Simulation summary

Within HSE06, La6GePb2 [Amm2] is found to have a unit cell volume of 589.0 Å³ and a number of formula units Z of 2.

Within r2SCAN+rVV10, Rb3Y4Sb3S12 [P-1] is found to have a unit cell volume (22 atoms) of 598.6 Å³ and a volume per atom of 27.21 Å³.

bcc antimony was studied in PET-MAD-S 1.6 (machine-learned potential), where its unit-cell volume (2 atoms) equals 53.66 Å³.

MoRuSi [I4mm] was studied in AM05, where its cell volume equals 79.65 Å³ and its number of formula units Z equals 2.

ordered ScSe0.2S0.8 [R-3m] was studied in PBEsol, where its volume of the conventional unit cell (hexagonal axes, 30 atoms) equals 526.4 Å³.

Ta2OsIrSi2 [P2_1/m] was studied in PBE, where its cell volume (12 atoms) equals 179.8 Å³ and its volume per atom equals 14.98 Å³.

MgNiGa [I4mm] was studied in r2SCAN, where its volume of the unit cell (Z = 2) equals 86.22 Å³ and its volume per atom equals 14.37 Å³.

K3Hg4F12 [Im-3] was studied in r2SCAN+rVV10, where its volume of the unit cell (38 atoms) equals 673.4 Å³ and its volume per atom equals 17.72 Å³.

Within r2SCAN, BaTa2Se6 [P-31m] is found to have a unit cell volume of 272.8 Å³ and a number of formula units Z of 1.

Ni2SnPbO6 [R3] was studied in HISS, where its unit cell volume (hexagonal axes, 30 atoms) equals 338.2 Å³ and its volume per atom equals 11.27 Å³.

Within PBEsol, VNbGe4 [C2/m] is found to have a unit cell volume (12 atoms) of 181.9 Å³.

Within r2SCAN+SOC, TaMo3CN [Imm2] is found to have a conventional cell volume (Z = 2) of 149.0 Å³ and a volume per atom of 12.42 Å³.